Formula  Space group  Method  Remark  Result
monoclinic Sn3PtSe8  C2/m  rev-vdW-DF2  -  conventional cell volume (24 atoms) 600.2 Å³
Na3SbTe4  I-43m  r2SCAN meta-GGA  -  conventional cell volume 525.6 Å³; number of atoms in the cell 16
orthorhombic CaAl2SiN4  Pmn21  r2SCAN meta-GGA  -  conventional cell volume (16 atoms) 182.9 Å³
TaMoS2Se2  P3m1  rev-vdW-DF2  -  conventional cell volume (Z = 1) 119.6 Å³
In2Ga2PSb3  Cm  SevenNet-l3i5 (machine-learned potential)  -  conventional cell volume (16 atoms) 487.0 Å³; volume per atom 30.44 Å³
cubic ZnCd3Se4  P-43m  MACE-MPA-0 (machine-learned potential)  -  conventional cell volume 227.7 Å³; number of formula units Z 1
monoclinic Hg7O6F2  C2  r2SCAN+D4  -  conventional cell volume 487.2 Å³; number of formula units Z 2; volume per atom 16.24 Å³
orthorhombic CoGe2  Cmce  CHGNet 0.3.0 (machine-learned potential)  -  conventional cell volume 353.0 Å³; number of formula units Z 8
rhombohedral Pb3MgSe4  R-3m  SOGGA11  -  conventional cell volume (hexagonal axes, 24 atoms) 635.4 Å³
CdHgZn2S4  C2  N12  -  conventional cell volume 351.7 Å³; number of atoms in the cell 16
rhombohedral LuSc3FeCo3  R-3m  r2SCAN meta-GGA  -  conventional cell volume (hexagonal axes, 24 atoms) 393.8 Å³
tetragonal CaHgMo2O8  I-4  r2SCAN meta-GGA  -  conventional cell volume (24 atoms) 311.8 Å³; volume per atom 12.99 Å³
tetragonal Y2ScGe2  P4/mbm  r2SCAN meta-GGA  -  conventional cell volume (Z = 2) 229.3 Å³; volume per atom 22.93 Å³
Tl3VSe4  I-43m  DFT (PBEsol)  -  conventional cell volume (16 atoms) 449.6 Å³; volume per atom 28.10 Å³
monoclinic Pr2BC  C2/m  r2SCAN+rVV10  -  conventional cell volume 359.2 Å³; number of atoms in the cell 16
HfScPdAu3  Imm2  PET-OMat-S (machine-learned potential)  -  conventional cell volume 437.4 Å³; number of formula units Z 4
tetragonal SnGeO4  I-4m2  PET-OMAD-S (machine-learned potential)  -  conventional cell volume 145.7 Å³; number of formula units Z 2
rhombohedral CsAsF6  R-3  r2SCAN meta-GGA  -  conventional cell volume (hexagonal axes, 24 atoms) 407.0 Å³
tetragonal BeCd4S5  I-4  optB88-vdW  -  conventional cell volume 460.4 Å³; number of atoms in the cell 20; volume per atom 23.02 Å³
Nb5Si3  P63/mcm  DFT (PBE)  -  conventional cell volume 261.8 Å³; number of atoms in the cell 16; volume per atom 16.36 Å³
tetragonal CaFeAgSi2  I-4m2  DFT (PBEsol)  not the ground state  conventional cell volume (Z = 2) 168.6 Å³
rhombohedral perovskite KNbO3  -  HSE06 hybrid DFT  -  conventional cell volume (hexagonal axes, 15 atoms) 194.5 Å³
tetragonal Fe3B  I-4  r2SCAN meta-GGA  -  conventional cell volume 314.6 Å³; number of atoms in the cell 32
orthorhombic tridymite (SiO2)  C2221  DFT-LDA  -  conventional cell volume (Z = 8) 324.6 Å³